Computed values

## HgCu2GeTe3S (space group Cm)
HSE06 + SOC results
hole effective mass along the heaviest direction: 0.91 m_0
hole DOS effective mass: 0.33 m_0
effective density of states in the valence band at 300 K: 4.9e+18 per cm³